Simulation summary

Q: What does DFT (LDA) give for tetragonal AgCuIn₂Se₄ in I4̄ (+4.5% shear, axes [001] and [100])?
A: The lowest optical phonon at the zone centre (negative if imaginary) is 41.10 cm⁻¹.

Task: estimate the DFT-PBEsol result for tetragonal ClH₄Na₂O₄Sc in P4/nmm.
Answer: lowest optical phonon at the zone centre (negative if imaginary) 66.66 cm⁻¹, mean electronic relative permittivity 2.575, long-wavelength refractive index (mean over directions) 1.605 and birefringence (extraordinary less ordinary index) -0.038

Task: estimate the DFT-r2SCAN result for tetragonal ordered InP₀.₅As₀.₅ in I4̄2d.
Answer: lowest optical phonon at the zone centre (negative if imaginary) 59.68 cm⁻¹, mean lattice thermal conductivity at 300 K 39.52 W/(m K), lattice thermal conductivity across the c axis at 300 K 38.41 W/(m K), lattice thermal conductivity along the c axis at 300 K 41.75 W/(m K) and mean lattice thermal conductivity at 300 K with a single isotope of each element 39.64 W/(m K)

Task: estimate the DFT-r2SCAN result for tetragonal AgAsCu₂Te₄ in I4̄2m (-0.8% biaxial strain parallel to (001)).
Answer: lowest optical phonon at the zone centre (negative if imaginary) 36.88 cm⁻¹

Task: estimate the DFT-HSE06 result for fluorite-type PtSn₂ (+1% biaxial strain parallel to (111)).
Answer: lowest optical phonon at the zone centre (negative if imaginary) 123.9 cm⁻¹

Q: What does MACE-MPA-0 (machine-learned potential) give for tetragonal La₂MgO₆Si in I4/m?
A: The lowest optical phonon at the zone centre (negative if imaginary) is -59.95 cm⁻¹.

Q: What does DFT-r2SCAN give for tetragonal Ag₂As₂Ba in P4/mmm?
A: The lowest optical phonon at the zone centre (negative if imaginary) is 72.73 cm⁻¹.

Task: estimate the DFT-PBEsol result for rhombohedral Al₃PdZr₂ in R3̄m (+3% [11̄00] uniaxial strain, lateral dimensions fixed).
Answer: lowest optical phonon at the zone centre (negative if imaginary) 106.4 cm⁻¹

Task: estimate the MACE-MPA-0 (machine-learned potential) result for tetragonal AgCuNiTa in I4̄m2.
Answer: lowest optical phonon at the zone centre (negative if imaginary) 123.4 cm⁻¹

Q: What does PET-OMat-S (machine-learned potential) give for NaCaLuH6 in P-6 (at 10 GPa)?
A: The lowest optical phonon at the zone centre (negative if imaginary) is 88.97 cm⁻¹.

Q: What does DFT-r2SCAN give for rhombohedral CuGePSe in R3m?
A: The lowest optical phonon at the zone centre (negative if imaginary) is 64.27 cm⁻¹.

Task: estimate the MACE-MPA-0 (machine-learned potential) result for orthorhombic Ca₂KO₅Ta in Immm.
Answer: lowest optical phonon at the zone centre (negative if imaginary) 83.19 cm⁻¹

Task: estimate the PET-OMat-S (machine-learned potential) result for monoclinic Co₂PdPt₂ in C2/m.
Answer: lowest optical phonon at the zone centre (negative if imaginary) 84.63 cm⁻¹

Q: What does PET-OMAD-S (machine-learned potential) give for tetragonal As₄Ga₂SiZn in I4̄2m?
A: The lowest optical phonon at the zone centre (negative if imaginary) is 73.81 cm⁻¹.

Task: estimate the MACE-MPA-0 (machine-learned potential) result for trigonal As₄B₃Ga₃Sb₂ in P3m1.
Answer: lowest optical phonon at the zone centre (negative if imaginary) 33.06 cm⁻¹

Q: What does rVV10 give for monoclinic C₁₈H₁₂N₂O₂ in C2 (at 4 GPa)?
A: The lowest optical phonon at the zone centre (negative if imaginary) is 70.75 cm⁻¹.

Q: What does WC give for cubic FeSi₂ in Fm3̄m ((001) plane strained biaxially by +3.6%, remaining dimensions unchanged) (remark: doubtful: differences from other cells or methods may come from unequal k-meshes, smearings or other settings)?
A: The lowest optical phonon at the zone centre (negative if imaginary) is 255.3 cm⁻¹.

Q: What does DFT-r2SCAN give for monoclinic AlBi₃In₂ in Cm?
A: The lowest optical phonon at the zone centre (negative if imaginary) is 26.49 cm⁻¹.

Task: estimate the DFT-HSE06 result for tetragonal ordered Ta₂Si₀.₇₅Ge₀.₂₅ in P422.
Answer: lowest optical phonon at the zone centre (negative if imaginary) 97.93 cm⁻¹

Q: What does DFT (LDA) give for orthorhombic AgCa in Cmcm?
A: The lowest optical phonon at the zone centre (negative if imaginary) is 82.47 cm⁻¹.

Task: estimate the DFT-PBEsol result for Ca5B3O9F in Cm (at 2 GPa).
Answer: lowest optical phonon at the zone centre (negative if imaginary) 27.34 cm⁻¹, mean electronic relative permittivity 3.007 and long-wavelength refractive index (mean over directions) 1.734

Task: estimate the DFT-HSE06 result for orthorhombic AlGaNbTi in Pmmm (+1% biaxial strain parallel to (100)).
Answer: lowest optical phonon at the zone centre (negative if imaginary) 172.1 cm⁻¹

Task: estimate the DFT-r2SCAN result for chalcopyrite BCuS₂.
Answer: lowest optical phonon at the zone centre (negative if imaginary) 103.8 cm⁻¹, mean electronic relative permittivity 7.783 and long-wavelength refractive index (mean over directions) 2.790

Task: estimate the PET-OMat-S (machine-learned potential) result for orthorhombic CuIn₃Rh₂ in Cmmm.
Answer: lowest optical phonon at the zone centre (negative if imaginary) -39.23 cm⁻¹